formula	symmetry	method	result
Fe6SiP2	P-6	DFT (PBE)	cell volume (Z = 1) 101.6 Å³; volume per atom 11.29 Å³
Rb2Zn2OS2	C2/m	HSE06 hybrid DFT	cell volume 314.0 Å³; number of formula units Z 2